| Formula | Symmetry | Case | Method | Remark | Result |
|---|---|---|---|---|---|
| FePd₂Ni | P2/m | external pressure of 4 GPa | PBEsol+DMFT | - | maximum PM-phase persistent d-shell moment 2.817 μB; largest instantaneous d-shell moment m_inst 2.951 μB |
| Ca₂NiN₂ | C2/m | +1% axial strain along [010] at fixed cross-section | PBEsol+DMFT | - | maximum PM-phase persistent d-shell moment 0.053 μB; largest instantaneous d-shell moment m_inst 1.044 μB |
| Mn₃Pt₄In | I4/mmm | - | PBEsol+DMFT | not the ground state | maximum PM-phase persistent d-shell moment 3.897 μB; largest instantaneous d-shell moment m_inst 3.996 μB |
| CoNiCu₂ | C2/m | - | PBEsol+DMFT | - | maximum PM-phase persistent d-shell moment 1.213 μB; largest instantaneous d-shell moment m_inst 1.691 μB; quasi-particle mass in units of the bare band mass 3.043 |
| CaFe₂B₂ | I4/mmm | - | PBEsol+DMFT | - | maximum PM-phase persistent d-shell moment 0.508 μB; largest instantaneous d-shell moment m_inst 1.735 μB; quasi-particle mass in units of the bare band mass 1.730 |
| Ti4Mn3Ru | Pmmm | - | PBEsol+DMFT | - | maximum PM-phase persistent d-shell moment 0.485 μB; largest instantaneous d-shell moment m_inst 1.987 μB; quasi-particle mass in units of the bare band mass 1.399 |
| V₃NbAl₂N₂ | P3m1 | (112̄0)-plane biaxial strain: -3% | PBEsol+DMFT | - | maximum PM-phase persistent d-shell moment 0.294 μB; largest instantaneous d-shell moment m_inst 1.863 μB; quasi-particle mass in units of the bare band mass 1.299 |
| full-Heusler MnCo₂Al | - | - | PBEsol+DMFT | - | maximum PM-phase persistent d-shell moment 3.230 μB; largest instantaneous d-shell moment m_inst 3.456 μB |